Simulation summary

When rock-salt burnt lime is calculated with r2SCAN+D3(BJ), the unit cell volume (Z = 4) is 108.8 Å³.
We ran r2SCAN on ZrCo4Cd [F-43m] and found that its unit cell volume (Z = 4) is 330.2 Å³ and its volume per atom is 13.76 Å³.